{"compound": "rhombohedral CaCeN2", "space_group": "R-3m", "method": "r2SCAN shifted to the HSE06 gap", "long-wavelength refractive index": 2.74, "high-frequency dielectric constant ε∞": 7.50, "refractive index at 589 nm": 3.15, "birefringence in the long-wavelength limit": 0.257, "birefringence Δn at 589 nm": 0.405, "absorption threshold for vertical transitions at α = 1 μm⁻¹ [eV]": 2.47}
{"compound": "triclinic C12H19Cl3O3Si2", "space_group": "P-1", "method": "r2SCAN+rVV10 shifted to the HSE06 gap", "long-wavelength refractive index": 1.70, "high-frequency dielectric constant ε∞": 2.87, "refractive index at 589 nm": 1.73, "birefringence in the long-wavelength limit": 0.173, "birefringence Δn at 589 nm": 0.195, "Abbe number": 32}
{"compound": "trigonal ordered Rb0.5K0.5SnSb", "space_group": "P3m1", "method": "r2SCAN+rVV10 shifted to the HSE06 gap", "long-wavelength refractive index": 3.21, "high-frequency dielectric constant ε∞": 10.3, "refractive index at 589 nm": 4.19, "birefringence in the long-wavelength limit": 0.448, "birefringence Δn at 589 nm": 1.369, "absorption threshold for vertical transitions at α = 1 μm⁻¹ [eV]": 1.19}
{"compound": "rhombohedral La2CoGeO6", "space_group": "R-3", "method": "r2SCAN+U shifted to the HSE06 gap", "long-wavelength refractive index": 2.08, "high-frequency dielectric constant ε∞": 4.33, "refractive index at 589 nm": 2.12, "birefringence in the long-wavelength limit": 0.050, "birefringence Δn at 589 nm": 0.053, "Abbe number": 39}
{"compound": "orthorhombic ZnBeSe2", "space_group": "Pmc2_1", "method": "r2SCAN shifted to the HSE06 gap", "long-wavelength refractive index": 2.41, "high-frequency dielectric constant ε∞": 5.79, "refractive index at 589 nm": 2.51, "birefringence in the long-wavelength limit": 0.037, "birefringence Δn at 589 nm": 0.042, "Abbe number": 19}
{"compound": "trigonal HgGaSeBr", "space_group": "P3m1", "method": "r2SCAN+rVV10 shifted to the HSE06 gap", "long-wavelength refractive index": 2.50, "high-frequency dielectric constant ε∞": 6.26, "refractive index at 589 nm": 2.82, "birefringence in the long-wavelength limit": 0.013, "birefringence Δn at 589 nm": 0.010, "absorption threshold for vertical transitions at α = 1 μm⁻¹ [eV]": 2.38}
{"compound": "triclinic C18H15FN2O2", "space_group": "P-1", "method": "r2SCAN+rVV10 shifted to the HSE06 gap", "long-wavelength refractive index": 1.78, "high-frequency dielectric constant ε∞": 3.17, "refractive index at 589 nm": 1.83, "birefringence in the long-wavelength limit": 0.322, "birefringence Δn at 589 nm": 0.374, "Abbe number": 20}
{"compound": "monoclinic C11H15NO2", "space_group": "P2_1", "method": "r2SCAN+rVV10 shifted to the HSE06 gap", "long-wavelength refractive index": 1.69, "high-frequency dielectric constant ε∞": 2.87, "refractive index at 589 nm": 1.72, "birefringence in the long-wavelength limit": 0.123, "birefringence Δn at 589 nm": 0.134, "Abbe number": 36}